[r2SCAN shifted to the HSE06 gap + spin-orbit coupling] ordered Hg₀.₅Cd₀.₅At₂ in P4̄m2: calculated absorption onset relative to the band gap = 0.10 eV, direct-transition absorption onset at α = 10 × 10⁴ cm⁻¹ = 1.81 eV, 589 nm absorption coefficient due to k-conserving transitions = 15 per μm, ideal solar cell efficiency for a 0.5 μm thick absorber with direct absorption only = 22.2 %
[LDA] BiTeS(110) in C2/m, 16.4 Å thick film (remark: doubtful: it includes the strain energy of another functional's geometry): specific surface energy = 0.40 J/m^2
[r2SCAN] Ti in Cmcm: d ln M/d ln V = 9.16, bulk modulus −V(∂P/∂V) = 98.4 GPa [measured: Ti (phase not stated): bulk modulus = 109.5 GPa (80 K)]
[r2SCAN] La₆RhZn₅ in Immm: Zn 3d electron count per atom (filled states) = 9.9, centre of gravity of the occupied Zn 3d states with respect to the Fermi energy = -7.19 eV
[r2SCAN] Sr₂Zn₄Ge₃Bi in P4̄m2: Fermi-level density of states g(E_F) in the presence of SOC = 0.17 per eV per atom
[r2SCAN with HSE06 band edges] ZnGa2SiAs4 in I-42m, Ga vacancy (remark: further charges may be stable): (2+/+) double donor level above the valence band = 0.18 eV, (2+/+) double donor level below the conduction band = 1.50 eV, (+/2−) transition level above the valence band = 0.46 eV, (+/2−) transition level below the conduction band = 1.22 eV, (2−/3−) triple acceptor level above the valence band = 0.81 eV, (2−/3−) triple acceptor level below the conduction band = 0.87 eV
[r2SCAN] Ca₆ZrO₈ in Fm3̄m: average volume per atom = 14.5 A^3/atom
[r2SCAN] Ba₅Au₆ in Cmmm: bare conduction-electron plasma energy E_p = 3.16 eV, minimum unscreened ħω_p over polarizations = 2.27 eV, energy of the lowest-lying plasmon = 7.06 eV, localised surface plasmon Q factor (−ε_1/ε_2) for 633 nm light = 0.41, solar absorptance of an opaque sample = 50 %, luminous transmittance of a 10 nm thick film = 49 %